With r²SCAN+rVV10 shifted to the HSE06 gap, we obtain for CsTiAt<sub>3</sub> (space group P6<sub>3</sub>/mmc, #194) a refractive index at long wavelengths of 2.08, an electronic permittivity of 4.33, a refractive index at 589 nm of 2.17, a birefringence at long wavelengths of 0.053, a birefringence at 589 nm of 0.067 and an onset of direct absorption at 1 per μm of 2.53 eV.